Simulation summary

## monoclinic La-Zn-Sn compound La3Zn4Sn2 (space group C2/m)
r2SCAN meta-GGA results
atomic volume: 25.4 Å³ per atom

## monoclinic Li2TeO3 (space group C2/c), at T = 300 K
r²SCAN+rVV10 results
median heat-carrier speed in the least thermally conductive direction: 1.3 km s⁻¹
median τph (heat carriers, lowest-κ direction): 19 ps

## orthorhombic SmSBr (space group Pmmn)
r²SCAN+rVV10 results
hole mass along the b-axis: 0.21 m₀
hole eff. mass (a direction): 1.1 m₀

## Ag(111) contact on Si(111) with interfacial Si replaced by As, 1.95 × 10¹⁴ atoms per square centimeter
HSE06 hybrid DFT results
remark: an idealized interface; the same calculation in r2SCAN failed its lab check
ΔE vs. main interface site (Si site, Si interior): 1.08 eV
energy at the substitutional site in the third Si atomic layer relative to the main interface site: 0.47 eV
E(Si site, 1st atomic layer of Si) − E(main interface site): 0.00 eV

## trigonal Ba2NiFe10Sn2O22 (space group P-3m1), 119Sn Mössbauer spectrum
r2SCAN meta-GGA results
δ(Sn) relative to CaSnO3 or SnO2: 0.15 mm/s
QS(Sn): -0.11 mm/s
principal EFG component Vzz at the Sn site: 1.30 ×10²¹ V/m²
ηQ(Sn): 0.00

## monoclinic Ca3Tm2UN6 (calcium thulium uranium nitride) (space group C2/m)
r2SCAN meta-GGA results
principal EFG component Vzz at the U site: 19.7 ×10²¹ V/m²
ηQ(U): 0.04

## Hf2V3Mn (space group R-3m)
r²SCAN+SOC results
orbital contribution to the Hf magnetic moment with spins oriented along the c axis: -0.001 μB
orbital contribution to the V magnetic moment with spins oriented along the c axis: -0.027 μB
Mn orbital magnetic moment (spin quantization axis along a): -0.003 μB

## Y2(CN2)3 (space group C2/m), interstitial N
HSE06 hybrid DFT results
double donor level (+/2+) above Ev: 0.34 eV
double donor level (+/2+) below Ec: 3.23 eV
donor level (0/+) above Ev: 1.44 eV
donor level (0/+) below Ec: 2.13 eV
acceptor level (-/0) above Ev: 2.06 eV
acceptor level (-/0) below Ec: 1.51 eV

## orthorhombic Nb-Ru-Ir-Co compound NbRuIrCo (space group Pmmm)
DFT (PBEsol) results
atomic volume: 13.5 Å³ per atom

## monoclinic NaBa16Cu15O24 (sodium barium copper oxide) (space group Cm)
r²SCANh results
formation energy: -1.86 eV/atom

## orthorhombic LiYb2F7 (lithium ytterbium fluoride) (space group Cmm2)
r2SCAN meta-GGA results
hull distance: 70 meV per atom
crystal binding energy relative to isolated atoms: 5.06 eV/atom
ρ_calc: 5.04 g cm⁻³
formation energy E_f calculated with spin–orbit coupling (SOC): -3.905 eV/atom

## monoclinic KLiSrCl4 (potassium lithium strontium chloride) (space group P2_1/m)
r²SCAN+rVV10 results
electron DOS mass mde: 0.46 m₀
effective DOS Nc (T = 300 K): 7.9e+18 cm⁻³
energy offset of the second conduction band from the first: 0.77 eV
hole effective mass: 1.5 m₀
hole DOS effective mass: 3.9 m₀
effective density of states at the valence band edge at 300 K: 1.9e+20 cm⁻³

## trigonal LaMg2Sb2 (lanthanum magnesium antimonide) (space group P-3m1)
r²SCAN+rVV10 results
elastic tensor component C11: 89.7 GPa
elastic tensor component C12: 36.1 GPa
elastic tensor component C13: 38.6 GPa
elastic tensor component C33: 84.1 GPa
elastic tensor component C44: 36.4 GPa
elastic tensor component C14: 10.0 GPa

## orthorhombic Y5Sb4S (space group Immm), 121Sb Mössbauer spectrum
r²SCAN+rVV10 results
average Mössbauer isomer shift (IS) referenced to InSb: 1.56 mm/s

## Cu8Ge2As (space group Immm)
r2SCAN meta-GGA results
number of electrons in occupied 3d states per Cu atom: 9.8
EF-referenced center of mass of the occupied Cu 3d partial DOS: -3.43 eV
number of electrons in occupied 4s states per Ge atom: 1.6
EF-referenced center of mass of the occupied Ge 4s partial DOS: -9.58 eV
number of electrons in occupied 4p states per Ge atom: 3.6
EF-referenced center of mass of the occupied Ge 4p partial DOS: -4.24 eV

## tetragonal Cu2BeGeS4 (space group I-4)
HSE06 hybrid DFT results
computed minimum direct energy gap: 2.46 eV
computed band gap with SOC: 2.35 eV
ρ_calc: 4.03 g cm⁻³
formation energy ΔEcp relative to the most competing phases: -13 meV per atom

## rhombohedral ZnMnTi2O6 (zinc manganese titanium oxide) (space group R3)
r²SCAN+U results
principal EFG component Vzz at the Zn site: 2.12 ×10²¹ V/m²
ηQ(Zn): 0.00
magnitude of the Zn quadrupole coupling constant: 6.26 MHz
highest nuclear quadrupole resonance frequency of zinc: 1.88 MHz
principal EFG component Vzz at the Mn site: 1.54 ×10²¹ V/m²
ηQ(Mn): 0.00

## monoclinic Pr2NiZrO6 (praseodymium nickel zirconium oxide) (space group P2_1/c)
r²SCAN+U shifted to the HSE06 gap results
remark: 4f levels left out
direct optical absorption onset E_onset at 1 μm⁻¹: 5.33 eV
computed excess of the optical onset over the energy gap: 0.12 eV
direct optical absorption onset E_onset at 10 μm⁻¹: 5.45 eV
α_dir(589 nm): 0.00 per μm
ideal solar cell efficiency for a 0.5 μm thick absorber with direct absorption only: 0.0 %

## rhombohedral Sr4As2BrI (space group R-3m)
r²SCAN+SOC results
hole effective mass mh* harmonically averaged over directions: 0.677 m₀

## tetragonal Ru5GeSi4 (space group P4/mmm)
DFT (PBEsol) results
room-temperature resistivity: 5.0 micro-ohm cm

## TaNbInC (space group P-3m1)
r2SCAN meta-GGA results
plasma frequency: 4.30 eV
√⟨v_F²⟩: 5.17 ×10⁵ m/s
ρ·λ: 15.1 ×10⁻¹⁶ Ω m²
lowest Drude plasma frequency: 3.01 eV
Drude plasma energy (maximum over directions): 4.82 eV
product of resistivity and electron mean free path along the most favourable axis: 12.5 ×10⁻¹⁶ Ω m²

## Ca5Se4Te (space group I4/m)
HSE06 hybrid DFT results
computed Eg^dir: 3.326 eV
hole effective mass mh* harmonically averaged over directions: 0.399 m₀

## tetragonal CsNa2VO4 (cesium sodium vanadium oxide) (space group I-42m)
HSE06+BSE results
ground-state direct-exciton binding energy: 2.498 eV
lowest dipole-allowed exciton energy: 3.356 eV
refractive index at λ = 589 nm from the Bethe–Salpeter equation: 1.798

## O3-NaCrO2 (space group R-3m), at 600 K
r²SCAN+U results
frequency at 50% cumulative lattice thermal conductivity: 159 1/cm
frequency at 90% cumulative lattice thermal conductivity: 322 1/cm

## trigonal NaLi2CeSb2 (sodium lithium cerium antimonide) (space group P-3m1)
HSE06 hybrid DFT results
computed minimum direct energy gap: 0.88 eV

## YFe4As2 (space group P42/mnm)
r2SCAN meta-GGA results
remark: doubtful
elastic modulus C44: 5.96 GPa
Poisson's ratio (Hill): 0.417
vL (polycrystal): 4.631 km s⁻¹
aggregate shear-wave velocity VS: 1.746 km s⁻¹
θD from the mean sound velocity: 238.0 K

## orthorhombic Ti-Sn compound Ti3Sn (space group Pmmn), ε_[001] = +1%, uniaxial
r2SCAN meta-GGA results
density of states within about 0.2 eV of the Fermi energy: 1.052 states/eV per atom
strain energy per atom: 0.827 meV per atom
axial stress under uniaxial loading (tensile positive): 1.752 GPa

## Cs2Ce2O5 (space group C2/m)
r2SCAN meta-GGA results
atomic volume: 23.6 Å³ per atom

## monoclinic W-Mo compound WMo5 (space group C2/m)
EAM (force field) results
atomic volume: 15.7 Å³ per atom

## rhombohedral NaTaN2 (sodium tantalum nitride) (space group R-3m), electrons
r²SCAN+SOC results
Seebeck coefficient at 300 K and a carrier concentration of 1e+18 cm⁻³: -564 uV/K
Seebeck coefficient at 300 K and a carrier concentration of 1e+19 cm⁻³: -367 uV/K
Seebeck coefficient at 300 K and a carrier concentration of 1e+20 cm⁻³: -181 uV/K
Seebeck coefficient at 300 K and a carrier concentration of 1e+21 cm⁻³: -59 uV/K

## orthorhombic CsNaTiO3 (cesium sodium titanium oxide) (space group Cmcm), Cs antisite on the Na site
r²SCAN with HSE06 band edges results
PL FWHM (300 K, electron capture, initial charge +1): 0.78 eV

## rhombohedral Sr-Ca-Ir-Ga compound SrCaIrGa (space group R3m)
r²SCAN+rVV10 results
lightness (L*): 74
CIE 1976 a* coordinate: -6
color parameter b*: -6
chroma (C*ab): 8